First-principles data

## MoWTa3 (C2/m, no. 12)
PBEsol+DMFT at 600 K with a fixed double counting, paramagnetic results
band gap of the paramagnetic state from DMFT: 0.0 eV
DMFT quasiparticle mass enhancement m*/m_b: 1.02
γ_DMFT per f.u.: 9.2 mJ/(mol K²)
largest instantaneous local magnetic moment along one axis from DMFT: 1.71 μB
maximum persistent local moment μ_loc (one Cartesian component, paramagnetic DMFT): 0.07 μB

## Cu2TeCl6 (R-3, no. 148)
r²SCAN + spin-orbit coupling results
hole-band spin splitting: 0.00 meV
valence-band spin-splitting coefficient α: 0.00 eV Å
CB spin splitting: 0.00 meV
spin-splitting parameter α of the conduction band: 0.00 eV Å